Simulation summary

Crystal & Space group & System & Functional & Remark & Result \\
\hline
Ca₄V₂O₉ (calcium vanadium oxide) & P3̄c1 & free holes & HSE06+SOC & The holes are so heavy that they may hop rather than move in bands, which the calculation assumes & maximum S²σ/τ at 300 K 5.8 ×10¹⁰ W/(m K² s); maximum S²σ/τ at 600 K 5.7 ×10¹⁰ W/(m K² s); maximum S²σ/τ at 900 K 5.7 ×10¹⁰ W/(m K² s) \\
BaAu₂GeSe₂S₂ & C2 & - & r2SCAN+rVV10 & - & ω_max 378 1/cm; maximum ωLO(Γ) 378 1/cm; average phonon frequency 152 1/cm; ΘD from the first moment of the phonon DOS 292 K; largest phonon band gap 33 1/cm; zero-point energy (ZPE) 28.3 meV/atom \\
In₃AlSe₆ (indium aluminum selenide) & R3 & under biaxial strain of +0.75% in the (0001) plane & r2SCAN+SOC & - & V/N 24.6 Å³/atom \\
YCrTaO₆ (yttrium chromium tantalum oxide) & P3̄1c & - & r2SCAN+SOC & - & μ_orb of Cr (spins ∥ c) -0.022 μ_B \\
MnSnMoO₆ (manganese tin molybdenum oxide) & P4₂nm & - & HSE06 & - & computed bandgap energy 1.67 eV \\
AgWSbO₆ & P3̄1c & Mössbauer signal from 121Sb nuclei & r2SCAN & - & Sb isomer shift relative to InSb 7.58 mm/s; nuclear quadrupole coupling constant of antimony -0.79 mm/s; Vzz(Sb) 1.79 ×10²¹ V/m²; EFG asymmetry parameter η at the Sb site 0.00 \\
Cs2LaYSe4 & P-3m1 & - & r2SCAN+rVV10 shifted to the HSE06 gap & - & ordinary refractive index at 589 nm 2.42; refractive index along the c axis at 589 nm 2.33 \\
intermetallic NiCu₆ & C2/m & [010] axis strained uniaxially by +0.75% & r2SCAN+rVV10 & - & V/N 11.1 Å³/atom \\
Ca3Zn2In2 & Cmmm & - & r2SCAN & metallic, and in good metals electrons carry most of the heat & K/μ 1.69; P-wave velocity VP 3.95 km s⁻¹; S-wave velocity VS 2.27 km s⁻¹; Debye sound velocity vD 2.52 km s⁻¹; θ_Debye 255 K; glass limit of κ_lat 0.55 W/(m K) \\
TiFeCoSi & P4222 & - & OFR2 & doubtful: it includes the strain energy of another functional's geometry & ΔHf -0.51 eV per atom \\
non-crystalline Fe₆₇Mo₁₀Al₈B₁₅ & - & - & r2SCAN & a learned potential made the glass & density 7.310 g/cm^3; mean coordination number 12.2; mean bond distance 2.545 Å; ΔE_form 0.069 eV per atom \\
Ge₃Si₇ & R3m & - & HSE06 & - & computed smallest direct gap 1.795 eV \\
In₆As₃₄Se₆₀ glass & - & - & r2SCAN+rVV10 & a learned potential made the glass; this method failed its lab check; its conductivities tend to be low & harmonic (Allen-Feldman) thermal conductivity at 100 K 0.134 W/(m K); harmonic (Allen-Feldman) thermal conductivity at 150 K 0.143 W/(m K); harmonic (Allen-Feldman) thermal conductivity at 200 K 0.146 W/(m K); harmonic (Allen-Feldman) thermal conductivity at 250 K 0.148 W/(m K); harmonic (Allen-Feldman) thermal conductivity at 400 K 0.150 W/(m K); harmonic (Allen-Feldman) thermal conductivity at 500 K 0.151 W/(m K) \\
magnesium selenide & R3m & temp. 300 K & r2SCAN+rVV10 & - & Λ_median of heat-carrying phonons 79 nm; median vg of heat-carrying phonons 2.3 km s⁻¹; median τph (heat carriers) 32 ps \\
intermetallic ZnGaAl₁₄ & Amm2 & - & r2SCAN & - & optical absorption per unit volume of a small spherical particle in water between 400 and 700 nm 2.1 μm²/μm³; optical absorption per unit volume of a small spherical particle in water between 700 and 1350 nm 0.68 μm²/μm³ \\
Ca₂Au₂Ag₂Si₃Ge & C2 & - & r2SCAN & - & average distance between Ge and its 5 nearest neighbours 2.595 Å; average distance between Si and its 5 nearest neighbours 2.514 Å \\
Cu3(OH)2F4 & P21/c & - & r2SCAN & - & phonon free energy at 50 K 103 meV/atom; phonon free energy at 100 K 101 meV/atom; phonon free energy at 200 K 91 meV/atom; phonon free energy at 298 K 74 meV/atom; phonon free energy at 600 K -10 meV/atom; phonon free energy at 1000 K -174 meV/atom \\
CdHgZnTe3 & Cm & - & HSE06 & - & computed bandgap energy 1.09 eV \\
K₆MnS₄ (potassium manganese sulfide) & P6₃mc & - & r2SCAN+rVV10 & - & 3p-projected electron count per K site in the occupied bands 6.0; occupied K 3p band centre relative to the VBM -13.81 eV; 3d-projected electron count per Mn site in the occupied bands 5.4; occupied Mn 3d band centre relative to the VBM -2.06 eV; 3p-projected electron count per S site in the occupied bands 5.4; occupied S 3p band centre relative to the VBM -1.51 eV \\
CdZnTe₂ (cadmium zinc telluride) & I4̄2d & - & r2SCAN+SOC & - & intrinsic charge-carrier density (ni, 900 K) 8e+15 cm⁻³ \\
W₂OF₈ & P1 & - & r2SCAN+U+rVV10 & - & effective mass of electrons at an angle of 15° to the crystallographic c axis 3.4 m₀; electron effective mass at 15° from the normal to the bc plane 9.7 m₀; electron effective mass at 13° from the b axis 26 m₀ \\
intermetallic Co₄PdNi & Amm2 & (010)-oriented surface, slab thickness = 6.4 Å & PET-OMat-S (machine-learned potential) & - & surface energy σ 2.17 J/m² \\
Mg8CuIn2 & Immm & - & r2SCAN & - & computed bandgap energy 0.00 eV \\
barium digermanate & Cmce & - & Boltzmann equation in r2SCAN+rVV10 & - & r2SCAN BTE coherent share of κ_lat at 300 K 6.00 %; κL anisotropy (max/min) at 300 K from the r²SCAN phonon BTE 2.67; minimum over directions of the lattice thermal conductivity κl at 300 K from r2SCAN Boltzmann transport 2.85 W/(m K); average frequency-normalised phonon linewidth at 300 K (Boltzmann transport, r2SCAN) 1.50 %; orientation-averaged phonon thermal conductivity at 300 K from r²SCAN Boltzmann transport calculations 5.54 W/(m K) \\
GdScO3 & Pnma & - & r2SCAN & - & largest atomic magnetic moment 6.85 μ_B; saturation magnetization 0.00 T; energy change from FM to the most stable non-FM ordering -2 meV per magnetic atom \\
intermetallic Rh₃ZnGa₂ & P4/mmm & - & r2SCAN & - & bulk modulus B0 208 GPa \\
Sr5Ti2N6 & P-1 & - & r2SCAN & - & electron density-of-states effective mass 0.63 m₀; conduction-band effective DOS at 300 K 1.3e+19 cm⁻³; spacing of the two lowest CBs 0.84 eV; hole eff. mass 2.4 m₀; density-of-states mass md* for holes 3.5 m₀; effective valence band density of states (300 K) 1.6e+20 cm⁻³ \\
intermetallic MgHfRuIr & F4̄3m & - & r2SCAN & - & reflectance at a wavelength of 450 nm 36 %; reflectance at a wavelength of 550 nm 46 %; reflectance at a wavelength of 633 nm 56 %; reflectance at a wavelength of 650 nm 56 % \\
InGa2Al3P6 & P3m1 & - & PBEsol & - & second-order elastic constant C13 40.91 GPa; second-order elastic constant C33 172.6 GPa; second-order elastic constant C44 35.08 GPa; isotropic Poisson ratio (VRH) 0.274; Vickers hardness predicted by an empirical model 6.586 GPa; polycrystalline longitudinal elastic wave velocity vl 6.403 km s⁻¹ \\
K₂AuBr₂Cl₂ & Cmmm & -1.5% biaxial (001) strain at constant perpendicular cell length & PBEsol & - & minimum optical phonon frequency ω_min at the Γ point (imaginary modes negative) 50.84 1/cm \\
intermetallic PdAu₂Zn₆ & Immm & - & r2SCAN & - & ε2^inter(3 eV) 6.5; ε2^inter(5 eV) 4.8 \\
intermetallic Sc₃RuZn₂ & Cmmm & - & r2SCAN & - & Vzz(Ru) 5.37 ×10²¹ V/m²; EFG asymmetry parameter η at the Ru site 0.75; unsigned quadrupole coupling constant (QCC) of Ru 59.7 MHz; highest ν_NQR(Ru) 16.4 MHz; Vzz(Zn) -0.41 ×10²¹ V/m²; EFG asymmetry parameter η at the Zn site 0.63 \\